Computed values

At the r²SCAN+U level, Co2InSnO6 (R3) shows a computed derivative of the smallest direct gap with respect to ln V of -2.20 eV, a d ln M/d ln V of 0.98 and a bulk modulus −V(∂P/∂V) of 177 GPa.